{"compound": "trigonal Sn5Te7", "space_group": "P-3m1", "method": "r2SCAN+rVV10", "energy above the hull (EAH) [meV/atom]": 0.0, "cohesive energy [eV/atom]": 3.15, "total density of states (TDOS) at EF [per eV per atom]": 0.48, "unrenormalized Sommerfeld coefficient γ0 [mJ/(mol K²)]": 13.7, "ρ_calc [g/cm^3]": 6.49, "formation energy E_f calculated with spin–orbit coupling (SOC) [eV/atom]": -0.240}
{"compound": "triclinic EuNpO4(OH)·H2O", "space_group": "P-1", "method": "r2SCAN", "energy above the hull (EAH) [meV/atom]": 0.0, "cohesive energy [eV/atom]": 5.06, "total density of states (TDOS) at EF [per eV per atom]": 0.54, "unrenormalized Sommerfeld coefficient γ0 [mJ/(mol K²)]": 14.0, "ρ_calc [g/cm^3]": 6.39, "formation energy E_f calculated with spin–orbit coupling (SOC) [eV/atom]": -2.307}
{"compound": "La2ScPt7P3", "space_group": "I-4m2", "method": "r2SCAN", "energy above the hull (EAH) [meV/atom]": 0.0, "cohesive energy [eV/atom]": 6.01, "total density of states (TDOS) at EF [per eV per atom]": 0.34, "unrenormalized Sommerfeld coefficient γ0 [mJ/(mol K²)]": 10.3, "ρ_calc [g/cm^3]": 12.71, "formation energy E_f calculated with spin–orbit coupling (SOC) [eV/atom]": -1.230}
{"compound": "NiPtSi", "space_group": "P4/nmm", "method": "r2SCAN", "energy above the hull (EAH) [meV/atom]": 0.0, "cohesive energy [eV/atom]": 5.66, "total density of states (TDOS) at EF [per eV per atom]": 0.11, "unrenormalized Sommerfeld coefficient γ0 [mJ/(mol K²)]": 0.75, "ρ_calc [g/cm^3]": 12.35, "formation energy E_f calculated with spin–orbit coupling (SOC) [eV/atom]": -0.633}